Computed values

Formula & Symmetry & Functional & Rms displacement at 298 K (Pu, a) [Å] & Rms displacement at 298 K (Pu, b) [Å] & Rms displacement at 298 K (Pu, c) [Å] & Rms displacement at 298 K (O, a) [Å] & Rms displacement at 298 K (O, b) [Å] & Rms displacement at 298 K (O, c) [Å] \\
\hline
orthorhombic MgCdPu$_{2}$O$_{8}$ & Cmmm & r²SCAN & 0.060 & 0.075 & 0.050 & 0.092 & 0.100 & 0.086 \\